Within DFT (r2SCAN), Hf3Zr3MnSb2 in P-62m, #189 is found to have a unit cell volume (Z = 1) of 192.5 Å³.
Within DFT (r2SCAN), LiTiCoSn in F-43m, #216 is found to have a unit cell volume (16 atoms) of 223.2 Å³ and a volume per atom of 13.95 Å³.
ScTi2N in Cmmm, #65 was studied in SOGGA11, where its unit cell volume (Z = 2) equals 125.0 Å³.
ordered SnS0.4Te0.6 in I4/mmm, #139 was studied in PET-MAD-S 1.6 (machine-learned potential), where its unit cell volume (20 atoms) equals 592.0 Å³ and its volume per atom equals 29.60 Å³.
Within MACE-MPA-0 (machine-learned potential), LiFeNO4 in Pnma, #62 (remark: not the ground state) is found to have a unit cell volume of 272.6 Å³, a number of atoms in the cell of 28 and a volume per atom of 9.736 Å³.
Within DFT (r2SCAN), kagome iron monostannide (remark: not the ground state; doubtful) is found to have a unit cell volume (Z = 3) of 109.8 Å³.
Within DFT-LDA, Nb6CN5 in P-31m, #162 is found to have a unit cell volume of 124.1 Å³, a number of atoms in the cell of 12 and a volume per atom of 10.35 Å³.
CuGe2SbTe4 in R3m, #160 was studied in DFT (r2SCAN), where its unit cell volume (hexagonal axes, Z = 3) equals 663.4 Å³.